DFT results

Ag4Pd4Ge [I4/mmm] by MACE-MPA-0 (machine-learned potential) -> E_form -0.09 eV atom⁻¹
Ba4GaSb [Pnma] by r²SCAN -> E_form -0.73 eV atom⁻¹